formula, symmetry, theory, result
NaLiHfO3, "C2/c, No. 15", r2SCAN, calculated direct gap E_g^dir 5.19 eV; calculated E_g^SOC 5.03 eV
K2CaCu2Cl6, C2/m, r2SCAN+rVV10, calculated direct gap E_g^dir 2.81 eV